Calculated properties

According to GGA-PBE, tetragonal CuLa2S4 (I4/mmm) has a volume of the unit cell of 310.0 Å³ and a number of atoms in the cell of 14.

According to SCAN, rhombohedral YRbS2 (R-3m) has a volume of the unit cell (hexagonal axes, 12 atoms) of 327.0 Å³ and a volume per atom of 27.25 Å³.

At the r²SCAN level, AsInO3 (Pna21) shows a volume of the unit cell (20 atoms) of 257.4 Å³.

According to r2SCAN+D3(BJ), montroydite (mercuric oxide) has a volume of the unit cell (Z = 4) of 129.8 Å³.